DFT results

DFT-PBEsol run on GeSi3VW (P4mm, tetragonal) finished: volume of the unit cell = 80.52 Å³, number of atoms in the cell = 6
DFT (r2SCAN) run on Mn2NiSb2 (P-6m2, hexagonal) finished: volume of the unit cell = 90.75 Å³, number of formula units Z = 1
SevenNet-l3i5 (machine-learned potential) run on Co2CuPtTi2W2 (Fmmm, orthorhombic) (remark: doubtful: it relaxed to a cell whose proportions differ from the given one's by over 8%) finished: volume of the unit cell = 443.5 Å³, number of atoms in the cell = 32
DFT-PBEsol run on wurtzite ZnTe (P63mc) finished: volume of the unit cell = 111.8 Å³, number of formula units Z = 2, volume per atom = 27.95 Å³
DFT-PBEsol run on BiCaLi (P63mc, hexagonal) finished: volume of the unit cell = 188.5 Å³, number of formula units Z = 2
DFT (r2SCAN) run on AuCd (Pnma) finished: volume of the unit cell (Z = 4) = 149.7 Å³
SCAN run on As2GaIn (P3m1, trigonal) finished: volume of the unit cell = 101.8 Å³, number of formula units Z = 1
PET-OMAD-S (machine-learned potential) run on Si4Ge3C (Pm) finished: volume of the unit cell (8 atoms) = 144.7 Å³